- La4CoInTe in Cmcm: DFT-r2SCAN nearest-neighbour La–Co distance 2.50 Å, nearest-neighbour La–In distance 3.25 Å, nearest-neighbour La–Te distance 3.36 Å